Simulation summary

compound; symmetry; theory; result
C₅GeSi₆; P3m1; optB88-vdW; cell volume (Z = 1) 152.5 Å³
MnTe₂Tl; R-3m; DFT-r2SCAN; "cell volume (hexagonal axes) 348.8 Å³; number of formula units Z 3"
AgBaTe₃Y; Cmcm; DFT-PBE; cell volume (24 atoms) 788.6 Å³
Ba5Se2S2Te; Immm; GAM; "cell volume 766.5 Å³; number of atoms in the cell 20"
HgZn3; Cmcm; DFT-r2SCAN; "cell volume (16 atoms) 279.8 Å³; volume per atom 17.49 Å³"
Bi₂Sb₂Se₃Te₃; Cm; PET-OMat-S+D3(BJ) (machine-learned potential); cell volume (20 atoms) 604.4 Å³
ScZn₂; Fd-3m; BEEF-vdW; "cell volume 415.3 Å³; number of formula units Z 8"
Al₂MgS₄; Fd-3m; DFT-r2SCAN; "cell volume (Z = 8) 1052 Å³; volume per atom 18.79 Å³"